Within rVV10, H₃OCl in R3m (remark: doubtful: two programs disagree under rVV10) is found to have a volume of 11.3 Å³ per atom.
FeRh6Ga5 in Cmmm was studied in r2SCAN, where its volume equals 13.5 Å³ per atom.
SrAu₂Al in Pnma was studied in r2SCAN, where its volume equals 22.3 Å³ per atom.
Within PBEsol, SrFeN in P4/nmm is found to have a volume of 16.5 Å³ per atom.
Within r2SCAN+rVV10, Hg₃PaTe₂Cl₆ in P2₁/c is found to have a volume of 30.7 Å³ per atom.
Within r2SCAN, Ta₃Ir₅ in Cmmm is found to have a volume of 15.4 Å³ per atom.
Ni₅Ir₂Zn in Fmm2 was studied in r2SCAN, where its volume equals 11.9 Å³ per atom.
Within PBEsol, SnGe6Si in I-4 is found to have a volume of 23.7 Å³ per atom.
Mo₂PtAg in Pmm2 was studied in BEEF-vdW, where its volume equals 16.0 Å³ per atom.
Fe₂Mo in P6₃/mmc was studied in SevenNet-0 (machine-learned potential), where its volume equals 12.1 Å³ per atom.
Within BLYP+U, KSbF₆ (potassium hexafluoroantimonate(V)) in R3̄ is found to have a volume of 17.3 Å³ per atom.
Li3Sr2US6 in C2/m was studied in r2SCAN, where its volume equals 22.9 Å³ per atom.
ordered MoTe₁.₂₅S₀.₇₅ in Cm was studied in rVV10, where its volume equals 23.6 Å³ per atom.
Hf₂V₃Al in R3̄m was studied in r2SCAN, where its volume equals 17.0 Å³ per atom.
ordered Mg₀.₂Cd₀.₈S₀.₄Se₀.₆ in R3m was studied in LDA, where its volume equals 25.9 Å³ per atom.
ordered Ta₀.₅Nb₂.₅Si₂ in P4/m was studied in PBEsol, where its volume equals 15.6 Å³ per atom.
Pb5SnZnSe7 in R3m (at 1.5 GPa) was studied in vdW-DF-C09, where its volume equals 26.5 Å³ per atom.
Ti₄MoGe₃ in I4/mcm was studied in r2SCAN, where its volume equals 15.7 Å³ per atom.
Au₂In in Cmcm was studied in MACE-MPA-0 (machine-learned potential) (remark: doubtful: it relaxed to a cell whose proportions differ from the given one's by over 8%), where its volume equals 21.2 Å³ per atom.
CsKPdCl₄ in Pmmm (+3% biaxial strain in the (001) plane) was studied in LDA, where its volume equals 30.3 Å³ per atom.
LaCoIr in Imma (at 20 GPa) was studied in HSE06, where its volume equals 15.5 Å³ per atom.
RbAgS₄ in P2₁2₁2₁ was studied in r2SCAN+rVV10, where its volume equals 25.1 Å³ per atom.
Within r2SCAN, La₆Co₂Sb in Immm is found to have a volume of 29.5 Å³ per atom.
Within r2SCAN+rVV10, AuScSnSe₃ in Pnma is found to have a volume of 24.6 Å³ per atom.